Simulation summary

Nb2Cr3Ru (space group R-3m) | MACE-MPA-0 (machine-learned potential) | polycrystalline shear modulus in the Voigt-Reuss-Hill approximation: 66.58 GPa | Young's modulus (Voigt–Reuss–Hill average): 179.9 GPa | elastic stiffness c11: 270.8 GPa | elastic stiffness c12: 150.3 GPa | elastic stiffness c13: 160.9 GPa | elastic stiffness c33: 345.6 GPa
Sc2ZnSe (space group Cmcm) | PET-MAD-S 1.6 (machine-learned potential) | polycrystalline shear modulus in the Voigt-Reuss-Hill approximation: 38.01 GPa | Young's modulus (Voigt–Reuss–Hill average): 97.35 GPa | Γ-point frequency of the computational cell's topmost phonon branch: 235.0 cm^-1 | isotropic Poisson ratio (VRH): 0.281 | aggregate compressional wave velocity VP: 5.064 km/s | transverse wave speed cT in a polycrystalline solid: 2.797 km/s
triclinic GeO₈SiSnZr (space group P1) | MACE-MPA-0 (machine-learned potential) | polycrystalline shear modulus in the Voigt-Reuss-Hill approximation: 11.57 GPa | Young's modulus (Voigt–Reuss–Hill average): 26.95 GPa | Γ-point frequency of the computational cell's topmost phonon branch: 974.7 cm^-1 | isotropic Poisson ratio (VRH): 0.165 | aggregate compressional wave velocity VP: 3.126 km/s | transverse wave speed cT in a polycrystalline solid: 1.980 km/s
YSc2N3 (space group Cmcm) | PET-MAD-S 1.6 (machine-learned potential) | polycrystalline shear modulus in the Voigt-Reuss-Hill approximation: 61.81 GPa | Young's modulus (Voigt–Reuss–Hill average): 161.7 GPa | isotropic Poisson ratio (VRH): 0.308 | aggregate compressional wave velocity VP: 7.304 km/s | transverse wave speed cT in a polycrystalline solid: 3.846 km/s | θD from the mean sound velocity: 523.5 K